Simulation summary

With r2SCAN, we obtain for W₄Mo₅ [I4/mmm, tetragonal] an energy above competing phases of 7 meV/atom and a states at Fermi level of 0.52 per eV per atom.

Calculations on YRhTeO₆ [P3̄1c, trigonal] with r2SCAN yield a rms displacement at 298 K (Y, c) of 0.062 Å, a rms displacement at 298 K (Y, perpendicular to c) of 0.069 Å, a rms displacement at 298 K (Rh, c) of 0.063 Å, a rms displacement at 298 K (Rh, perpendicular to c) of 0.051 Å, a rms displacement at 298 K (Te, c) of 0.061 Å and a rms displacement at 298 K (Te, perpendicular to c) of 0.051 Å.

With r2SCAN, we obtain for KH₂C₁₀O₈S₄ [P1̄, triclinic] (remark: without LO-TO splitting) a highest zone-center phonon of 1765 cm-1.

With r2SCAN, we obtain for VCoIr₂ [P4/mmm, tetragonal] (remark: metallic, and in good metals electrons carry most of the heat) a bulk over shear modulus of 1.59, a longitudinal sound speed of 5.68 km/s, a transverse sound speed of 3.32 km/s, a mean sound speed of 3.68 km/s, a Debye temperature of 467 K and a minimum lattice thermal conductivity of 1.2 W/(m K).

Calculations on holes in Na4P2S6 [C2/m] with HSE06+SOC yield a Seebeck coefficient at 900 K (doping 1e+18 per cm³) of 743 μV/K, a Seebeck coefficient at 900 K (doping 1e+19 per cm³) of 545 μV/K, a Seebeck coefficient at 900 K (doping 1e+20 per cm³) of 347 μV/K and a Seebeck coefficient at 900 K (doping 1e+21 per cm³) of 156 μV/K.

With EAM (force field), we obtain for MoPd₄ [R3̄m, rhombohedral] a volume of 15.3 Å³/atom.

Calculations on Ni5Ga2Al [I4/mmm] with r2SCAN yield a nearest neighbours (Ni–Ga) of 2.45 Å, a nearest neighbours (Ni–Al) of 2.50 Å and a nearest neighbours (Ni–Ni) of 2.50 Å.

With r2SCAN, we obtain for 21H-silicon carbide [P3m1, trigonal] ((0001) in-plane biaxial strain of -3%) a static dielectric constant of 9.7. Measurements on unstrained SiC (phase not stated) find a static permittivity of 9.7 (298 K).

Calculations on holes in K2MgCl4 [I4/mmm] with r2SCAN+SOC yield a Seebeck coefficient at 600 K (doping 1e+18 per cm³) of 793 μV/K, a Seebeck coefficient at 600 K (doping 1e+19 per cm³) of 594 μV/K, a Seebeck coefficient at 600 K (doping 1e+20 per cm³) of 397 μV/K and a Seebeck coefficient at 600 K (doping 1e+21 per cm³) of 210 μV/K.

With r2SCAN, we obtain for SrMg₅Pd₂ [Immm, orthorhombic] a shear modulus of 20.6 GPa, a Young's modulus of 53.7 GPa, a Poisson ratio of 0.30, a density of 3.82 g/cm³, a hydrostatic bulk modulus of 45.2 GPa and a universal anisotropy index of 0.51.

Calculations on Y3Zn2Al [P4/mmm] with r2SCAN yield a unscreened plasma energy of free electrons of 3.59 eV, a least unscreened plasma energy over polarisations of 3.38 eV, a lowest plasmon of 12.98 eV, a sunlight absorbed by an opaque piece of 46 %, a daylight through a 10 nm film of 22 % and a width of hyperbolic range of 0.00 eV.

Calculations on InOBr (indium oxybromide) [Pmmn, orthorhombic] (300 K) with r2SCAN+rVV10 yield a lattice thermal conductivity within one 100 nm grain (a) of 5.2 W/(m K), a lattice thermal conductivity within one 100 nm grain (b) of 5.0 W/(m K) and a lattice thermal conductivity within one 100 nm grain (c) of 0.41 W/(m K).